Computed values

[r2SCAN+rVV10] Ga2KI3Br4 (space group #1): cell volume = 361.1 Å³, number of atoms in the cell = 10
[revTPSS] NiRuW2 (space group #123): cell volume = 54.44 Å³, number of atoms in the cell = 4